First-principles data

Q: What does r2SCAN meta-GGA give for filled skutterudite P₁₂Ru₄Th?
A: The magnetic moment is 0.00 μB/formula unit.

Task: estimate the r2SCAN meta-GGA result for FeIr₈ [I4/mmm, no. 139].
Answer: magnetic moment 1.8 μB/formula unit